compound & space group & case & functional & result \\
\hline
Sr$_2$ScGaTe$_5$ & Cmc2$_1$ & (100) slab, terminated by Sr$_2$ScGaTe$_5$ over Sr$_2$ScGaTe$_5$ & r2SCAN+rVV10 & outward relaxation of surface Sr atoms relative to the slab center -0.21 Å; outward relaxation of surface Sc atoms relative to the slab center -0.61 Å; outward relaxation of surface Ga atoms relative to the slab center -0.42 Å \\
Ba$_2$IrPtZn$_6$ & Fm-3m & (100) slab, terminated by a half layer of Ba$_2$Zn$_2$ over IrPtZn$_4$ & DFT-r2SCAN & outward relaxation of surface Zn atoms relative to the slab center -0.06 Å; outward relaxation of surface Ba atoms relative to the slab center -0.50 Å \\